1. ordered Hf0.75Zr0.25O2 in P1, triclinic, substitutional N impurity at the O site, site 1a at 0.81 0.75 0.74: DFT-HSE06 (3+/2+) CTL above the VBM 1.20 eV, (3+/2+) CTL below the CBM 4.58 eV
2. Ag2 Al2 S3 Te1 in C2, monoclinic, Ag vacancy: r2SCAN with HSE06 band edges (remark: further charges may be stable) (0/1−) CTL above the VBM 0.55 eV, (0/1−) CTL below the CBM 2.05 eV
3. Ge1 O6 Te2 in P2_1/c, monoclinic, substitutional Cr impurity at the Te site: DFT-HSE06 (2+/1+) CTL above the VBM 0.73 eV, (2+/1+) CTL below the CBM 4.65 eV, (1+/0) CTL above the VBM 1.90 eV, (1+/0) CTL below the CBM 3.48 eV, (0/1−) CTL above the VBM 2.37 eV, (0/1−) CTL below the CBM 3.01 eV
4. Bi2 Ca2 Se5 in P-3m1, trigonal, Se vacancy, site 2d at 1/3 2/3 0.41: DD-RSH-CAM (remark: further charges may be stable) (2+/0) CTL above the VBM 0.96 eV, (2+/0) CTL below the CBM 0.57 eV, (0/2−) CTL above the VBM 1.48 eV, (0/2−) CTL below the CBM 0.05 eV
5. Cl1 Hg2 P3 in C2/c, monoclinic, substitutional F impurity at the Cl site: r2SCAN with HSE06 band edges (0/2−) CTL above the VBM 1.73 eV, (0/2−) CTL below the CBM 0.01 eV
6. La2 O5 Si1 in C2/c, monoclinic, substitutional P impurity at the Si site, site 8f at 0.17 0.4 0.56: DD-RSH-CAM (1+/0) CTL above the VBM 6.31 eV, (1+/0) CTL below the CBM 0.98 eV, (0/1−) CTL above the VBM 6.72 eV, (0/1−) CTL below the CBM 0.57 eV
7. Rb2YScTe4 in P2/m, Y vacancy: DFT-HSE06 (1−/3−) CTL above the VBM 0.90 eV, (1−/3−) CTL below the CBM 0.86 eV
8. amorphous AlN, Al vacancy, mean over sites: DFT-r2SCAN (remark: the same calculation in HSE06 failed its lab check in oxides; a learned potential made the glass) (1−/2−) CTL above the VBM 0.87 eV, (2−/3−) CTL above the VBM 1.22 eV, (1−/3−) CTL above the VBM 1.05 eV